With RPBE, we obtain for the (111) surface of TiNi12Zn3 (Im-3m) a RPBE adsorption energy of N of -0.36 eV.

With RPBE, we obtain for cubic Ta3Al(211) surface (Pm-3n) a RPBE adsorption energy of N of -2.90 eV.